Computed values

With RPBE, we obtain for a (0001)-oriented surface of YPt₂Sn₂ (P-3m1) a RPBE adsorption energy of C of 3.45 eV, a ΔE_ads(CH₃) at the RPBE level of 0.57 eV and a ΔE_C* − ΔE_CH₃* from RPBE of 2.88 eV.
Calculations on a (110)-oriented surface of RhPdIn₂ (Fm-3m) with RPBE yield a RPBE adsorption energy of C of 3.60 eV, a ΔE_ads(CH₃) at the RPBE level of 1.17 eV and a ΔE_C* − ΔE_CH₃* from RPBE of 2.43 eV.